First-principles data

When FeCo₂Pt₅Ni₂ in P2/m is calculated with LDA (remark: doubtful: it includes the strain energy of another functional's geometry), the E_f is -0.08 eV atom⁻¹.

When HfAgB in P-3m1 is calculated with r2SCAN, the E_f is -0.49 eV atom⁻¹.